SrPdWO$_6$ (P312) was studied in DFT-r2SCAN, where its V$_{zz}$(O) equals 9.62 ×10²¹ V/m², its η of the EFG at O equals 0.23, its size of the O NMR quadrupolar coupling C$_Q$ equals 5.96 MHz and its highest NQR transition frequency for O equals 1.77 MHz.
Within DFT-r2SCAN, the 189Os Mössbauer spectrum of Sr6Os2ON6 (R-3) is found to have an Os isomer shift relative to a ¹⁸⁹Ir source of -2.60 mm/s.
The (010) surface of BaMgH4 (Cmcm) (ending in 2 H over Ba, from the bulk band edges) was studied in DFT-r2SCAN, where its surface electron affinity (EA) equals 2.15 eV.
Cr4N (Cmmm) was studied in DFT-PBEsol, where its N(E) within ~0.2 eV of E$_F$ equals 1.056 states/eV per atom.
Within DFT-r2SCAN, BaSr$_2$Zn$_3$ (P4/mmm) is found to have a color coordinate L* of 82, an a* value of 1, a CIELAB b* of -2 and a CIELAB chroma C* of 2.
Pt$_2$PbSn (Fdd2) was studied in SOGGA, where its E$_{form}$ equals -0.40 eV per atom.
Within DFT-r2SCAN, In$_3$GaP$_3$Sb (R3m) (uniaxial strain ∥ [1$\bar{1}$00]: +3%, transverse dimensions constant) is found to have a lowest ω$_{opt}$(Γ) (< 0 if imaginary) of 40.56 cm-1.
Within DFT-r2SCAN, Ca$_2$Ga (P$\bar{6}$2m) is found to have a C11 of 52.0 GPa, a C12 of 22.1 GPa, a C13 of 24.8 GPa, a C33 of 38.8 GPa and a C44 of 27.3 GPa.